Task: estimate the GGA-PBEsol result for Ag2 Mn1 Sn1 Te4 (space group I-42m) (remark: without LO-TO splitting).
Answer: highest optical phonon frequency at Γ 207 cm-1

Q: What does r²SCAN+rVV10 give for amorphous Zr39Hf35Ti17La9 oxide (remark: a learned potential made the glass)?
A: The average Hf Born effective charge Z* is 5.09 e, the average La Born effective charge Z* is 4.38 e, the average O Born effective charge Z* is -2.55 e, the average Ti Born effective charge Z* is 4.68 e and the average Zr Born effective charge Z* is 5.17 e.

Task: estimate the r²SCAN+rVV10 result for Ba2 N1 Ni1 Sb1 (space group P4/mmm).
Answer: absolute value of the nuclear quadrupole coupling constant of nickel 6.08 MHz, highest nuclear quadrupole resonance frequency of nickel 3.04 MHz, electric field gradient V_zz at Sb 39.0 ×10²¹ V/m², asymmetry parameter of the electric field gradient at Sb 0.00, absolute value of the nuclear quadrupole coupling constant of antimony 512 MHz and highest nuclear quadrupole resonance frequency of antimony 154 MHz

Task: estimate the r²SCAN+rVV10 result for Mg4 Mn1 Se1 Te4 (space group I-4).
Answer: site-averaged Mn spin moment (incl. induced contributions) 5 μB

Task: estimate the r²SCAN result for Ir2 O5 (space group C2/c).
Answer: G 99 GPa and elastic modulus 254 GPa

Q: What does GGA-PBEsol give for Cl1 F2 Rb1 (space group R-3m)?
A: The calculated bandgap is 3.33 eV.

Q: What does SevenNet-0 (machine-learned potential) give for L21 Co2FeAl?
A: The lowest optical-branch frequency at the BZ center (negative for an imaginary mode) is 177.9 cm-1.

Task: estimate the PET-MAD-S 1.6+D3(BJ) (machine-learned potential) result for Cd4HgSe2Te3 (space group R3m).
Answer: bulk modulus K 43 GPa